Within LDA, a sheet of Se4SnTi (space group P2/m) (1 layer) (remark: doubtful: it includes the strain energy of another functional's geometry) is found to have a cleavage energy Ecl of 0.24 J/m^2.
A sheet of ordered Hf0.5Zr0.5Se2 (space group P21/m) (1 layer) was studied in PBE+D3(BJ), where its cleavage energy Ecl equals 0.45 J/m^2.
Within PET-OMat-S+D3(BJ) (machine-learned potential), a sheet of CrI2 (chromium diiodide) (space group Cmc21) (2 layers) is found to have a cleavage energy Ecl of 0.27 J/m^2.
A sheet of 4H-tin(IV) sulfide (space group P63mc) (4 layers) was studied in MACE-MPA-0+D3(BJ) (machine-learned potential), where its cleavage energy Ecl equals 0.38 J/m^2.
A sheet of MoS4Ta (space group Pmmn) (2 layers) was studied in LDA, where its cleavage energy Ecl equals 0.38 J/m^2.
Within PET-MAD-S 1.6+D3(BJ) (machine-learned potential), a sheet of α-titanium nitride bromide (space group Pmmn) (1 layer) is found to have a cleavage energy Ecl of 0.28 J/m^2.
Within PBE+D3(BJ), a sheet of Mo3S4Se2 (space group P1) (1 layer) is found to have a cleavage energy Ecl of 0.52 J/m^2.
A sheet of AuCoH4O4 (space group P-1) (1 layer) was studied in rVV10 (remark: doubtful: the cells may differ in a second way, such as a distortion that only some of them made, so their differences needn't come from the stated change), where its cleavage energy Ecl equals 0.13 J/m^2.